Tl₂AgGa₃Al₄S₁₂ (P1) by DFT (r2SCAN) => magnetic moment 0.0 Bohr magnetons per atom
Fe10Al6B (P-31m) by DFT (r2SCAN) => magnetic moment 1.4 Bohr magnetons per atom
CaMn2P2 (P-3m1), -1.5% uniaxial strain along [0001] by TPSS => magnetic moment 0.8 Bohr magnetons per atom
Bi₂P₂S₃ (R-3m) by optB86b-vdW => magnetic moment 0.0 Bohr magnetons per atom
Gd₃Os (Pnma) by DFT (r2SCAN) => magnetic moment 0.0 Bohr magnetons per atom
CsAg₂ReBr₈ (P-1) by r2SCAN+rVV10 => magnetic moment 0.2 Bohr magnetons per atom
VFeCo (I4mm) by DFT (r2SCAN) => magnetic moment 1.0 Bohr magnetons per atom
Sr₂Co₃Ge (R-3m) by PBEsol+SOC => magnetic moment 0.4 Bohr magnetons per atom
Sr2Be3Al2O8 (Pmn21) by DFT (r2SCAN) => magnetic moment 0.0 Bohr magnetons per atom
C₃H₇MnNO₆ (Pna2₁) by r2SCAN+U+rVV10 => magnetic moment 0.0 Bohr magnetons per atom
TlU3O9 (P6/mmm) by DFT (r2SCAN) (remark: the magnetic order is undecided) => magnetic moment 0.1 Bohr magnetons per atom
TaFeTe₂ (P3m1), up-up-down spin configuration by rVV10 => magnetic moment 0.1 Bohr magnetons per atom
AuRhF₆ (R-3) by DFT (r2SCAN) => magnetic moment 0.2 Bohr magnetons per atom
Tl₃Cu₂PdF₉ (P-3m1) by DFT (r2SCAN) => magnetic moment 0.0 Bohr magnetons per atom
Mn₃FeAl₄ (P4/mmm) by TASK => magnetic moment 1.5 Bohr magnetons per atom
MnFeZn₂ (I4/mmm), P = 3 GPa by HISS => magnetic moment 1.7 Bohr magnetons per atom
Rb3Co2Br8 (R-3m) by r2SCAN+U+rVV10 => magnetic moment 0.4 Bohr magnetons per atom
K3HP2O6F2 (Cc) by DFT (r2SCAN) => magnetic moment 0.0 Bohr magnetons per atom
Y₄ZrSi (C2/m) by DFT (r2SCAN) => magnetic moment 0.0 Bohr magnetons per atom
CrSeCl (P3m1) by r2SCAN+rVV10 => magnetic moment 1.0 Bohr magnetons per atom
MoCr₂Al (Fm-3m) by r2SCAN+SOC (remark: doubtful) => magnetic moment 0.8 Bohr magnetons per atom
HfVAl₆ (P4/mmm) by DFT (r2SCAN) => magnetic moment 0.0 Bohr magnetons per atom
FeUBr₆ (C2/m) by r2SCAN+U+rVV10 => magnetic moment 0.0 Bohr magnetons per atom
CeSeF (P4/nmm) by DFT (r2SCAN) => magnetic moment 0.0 Bohr magnetons per atom